First-principles data

According to PBEsol, Cu$_{2}$HfP$_{2}$ (P$\bar{3}$m1) has a unit cell volume (Z = 1) of 74.24 Å³.
At the r²SCAN level, GdClF2 (Cmcm) shows a unit cell volume of 262.4 Å³ and a number of formula units Z of 4.
At the LDA level, Cu2In2SSe3 (C2) shows a unit cell volume (16 atoms) of 364.0 Å³.
At the r²SCAN level, Ca$_{3}$Ni$_{4}$ (P$\bar{6}$m2) shows a unit cell volume (Z = 2) of 281.3 Å³.
According to r²SCAN, RbCaH2F (P4/mmm) has a unit cell volume (Z = 1) of 90.07 Å³.
According to r2SCAN+D3(BJ), BaAu5 (P6/mmm) has a unit cell volume (Z = 1) of 133.1 Å³.
At the LDA level, Mg$_{2}$AuCu (P4/mmm) shows a unit cell volume (Z = 1) of 62.50 Å³.
At the PBEsol level, B11 AgTi (P4/nmm) shows a unit cell volume of 66.42 Å³ and a number of atoms in the cell of 4.
At the r²SCAN level, Cs$_{3}$RbOI$_{2}$ (Immm) shows a unit cell volume of 639.8 Å³ and a number of atoms in the cell of 14.
According to r2SCAN+rVV10, C$_{3}$O$_{6}$N$_{8}$ (P2$_{1}$2$_{1}$2) has a unit cell volume of 805.1 Å³ and a number of formula units Z of 4.
At the PBE level, thortveitite-type indium pyrosilicate shows a unit cell volume (Z = 2) of 271.7 Å³.
According to PBEsol, Bi$_{2}$ScAlO$_{6}$ (I4/m) has a unit cell volume (Z = 2) of 234.5 Å³.